Calculated properties

- Rb3IO5 (Cmcm), hole transport: HSE06 + spin-orbit coupling (remark: The holes are so heavy that they may hop rather than move in bands, which the calculation assumes) Seebeck coefficient at 600 K and a carrier concentration of 1e+18 cm⁻³ 818 μV/K, Seebeck coefficient at 600 K and a carrier concentration of 1e+19 cm⁻³ 620 μV/K, Seebeck coefficient at 600 K and a carrier concentration of 1e+20 cm⁻³ 422 μV/K, Seebeck coefficient at 600 K and a carrier concentration of 1e+21 cm⁻³ 223 μV/K
- potassium tetrabromoplatinate(II) (P4/mmm), negative charge carriers (e⁻): HSE06 + spin-orbit coupling Seebeck coefficient at 600 K and a carrier concentration of 1e+18 cm⁻³ -594 μV/K, Seebeck coefficient at 600 K and a carrier concentration of 1e+19 cm⁻³ -396 μV/K, Seebeck coefficient at 600 K and a carrier concentration of 1e+20 cm⁻³ -208 μV/K, Seebeck coefficient at 600 K and a carrier concentration of 1e+21 cm⁻³ -64 μV/K
- GaInS3 (Cmc21), hole transport: HSE06 + spin-orbit coupling Seebeck coefficient at 600 K and a carrier concentration of 1e+18 cm⁻³ 736 μV/K, Seebeck coefficient at 600 K and a carrier concentration of 1e+19 cm⁻³ 538 μV/K, Seebeck coefficient at 600 K and a carrier concentration of 1e+20 cm⁻³ 341 μV/K, Seebeck coefficient at 600 K and a carrier concentration of 1e+21 cm⁻³ 160 μV/K
- rucklidgeite (Bi2PbTe4), negative charge carriers (e⁻): r²SCAN + spin-orbit coupling (remark: The undoped crystal's own electrons and holes change the coefficient by 10 μV/K or more up to 10¹⁸ per cm³ at 300 K, up to 10¹⁹ at 600 K and up to 10²⁰ at 900 K, and the second set's often at heavier doping and lower temperature too. Those values, of which some even have their sign reversed, hang on the gap, and on giving electrons and holes the same relaxation time. r2SCAN usually makes a gap too narrow. HSE06 gives these bands a gap of 0.11 eV) Seebeck coefficient at 600 K and a carrier concentration of 1e+18 cm⁻³ 43 μV/K, Seebeck coefficient at 600 K and a carrier concentration of 1e+19 cm⁻³ -29 μV/K, Seebeck coefficient at 600 K and a carrier concentration of 1e+20 cm⁻³ -90 μV/K
- Cu2SiTe2Se (Cmc21), negative charge carriers (e⁻): HSE06 + spin-orbit coupling Seebeck coefficient at 600 K and a carrier concentration of 1e+18 cm⁻³ -605 μV/K, Seebeck coefficient at 600 K and a carrier concentration of 1e+19 cm⁻³ -408 μV/K, Seebeck coefficient at 600 K and a carrier concentration of 1e+20 cm⁻³ -220 μV/K, Seebeck coefficient at 600 K and a carrier concentration of 1e+21 cm⁻³ -74 μV/K
- Zn6Ba3Si4TeO20 (C2/m), hole transport: HSE06 + spin-orbit coupling Seebeck coefficient at 600 K and a carrier concentration of 1e+18 cm⁻³ 720 μV/K, Seebeck coefficient at 600 K and a carrier concentration of 1e+19 cm⁻³ 521 μV/K, Seebeck coefficient at 600 K and a carrier concentration of 1e+20 cm⁻³ 323 μV/K, Seebeck coefficient at 600 K and a carrier concentration of 1e+21 cm⁻³ 124 μV/K
- antifluorite potassium hexachloroplatinate, negative charge carriers (e⁻): HSE06 + spin-orbit coupling Seebeck coefficient at 600 K and a carrier concentration of 1e+18 cm⁻³ -619 μV/K, Seebeck coefficient at 600 K and a carrier concentration of 1e+19 cm⁻³ -422 μV/K, Seebeck coefficient at 600 K and a carrier concentration of 1e+20 cm⁻³ -230 μV/K, Seebeck coefficient at 600 K and a carrier concentration of 1e+21 cm⁻³ -76 μV/K
- KZn2BO3Cl2 (R32), negative charge carriers (e⁻): HSE06 + spin-orbit coupling Seebeck coefficient at 600 K and a carrier concentration of 1e+18 cm⁻³ -492 μV/K, Seebeck coefficient at 600 K and a carrier concentration of 1e+19 cm⁻³ -297 μV/K, Seebeck coefficient at 600 K and a carrier concentration of 1e+20 cm⁻³ -123 μV/K
- V2Bi4O11 (Cm), hole transport: HSE06 + spin-orbit coupling Seebeck coefficient at 600 K and a carrier concentration of 1e+18 cm⁻³ 737 μV/K, Seebeck coefficient at 600 K and a carrier concentration of 1e+19 cm⁻³ 539 μV/K, Seebeck coefficient at 600 K and a carrier concentration of 1e+20 cm⁻³ 342 μV/K, Seebeck coefficient at 600 K and a carrier concentration of 1e+21 cm⁻³ 154 μV/K
- MgCu4Sn (F-43m), electrons: r²SCAN + spin-orbit coupling (remark: The undoped crystal's own electrons and holes change the coefficient by 10 μV/K or more up to 10²¹ per cm³ at 300 K, up to 10²¹ at 600 K and up to 10²¹ at 900 K, and the second set's often at heavier doping and lower temperature too. Those values, of which some even have their sign reversed, hang on the overlap, and on giving electrons and holes the same relaxation time. r2SCAN can close a real gap. HSE06 gives these bands no gap) Seebeck coefficient at 600 K and a carrier concentration of 1e+18 cm⁻³ 11 μV/K, Seebeck coefficient at 600 K and a carrier concentration of 1e+19 cm⁻³ 11 μV/K, Seebeck coefficient at 600 K and a carrier concentration of 1e+20 cm⁻³ 11 μV/K, Seebeck coefficient at 600 K and a carrier concentration of 1e+21 cm⁻³ 6 μV/K
- C14H16N2O8Zn (P-1), electrons: r²SCAN + spin-orbit coupling Seebeck coefficient at 600 K and a carrier concentration of 1e+18 cm⁻³ -681 μV/K, Seebeck coefficient at 600 K and a carrier concentration of 1e+19 cm⁻³ -482 μV/K, Seebeck coefficient at 600 K and a carrier concentration of 1e+20 cm⁻³ -284 μV/K, Seebeck coefficient at 600 K and a carrier concentration of 1e+21 cm⁻³ -86 μV/K
- cadmium chloride (R-3m), negative charge carriers (e⁻): HSE06 + spin-orbit coupling Seebeck coefficient at 600 K and a carrier concentration of 1e+18 cm⁻³ -456 μV/K, Seebeck coefficient at 600 K and a carrier concentration of 1e+19 cm⁻³ -262 μV/K, Seebeck coefficient at 600 K and a carrier concentration of 1e+20 cm⁻³ -99 μV/K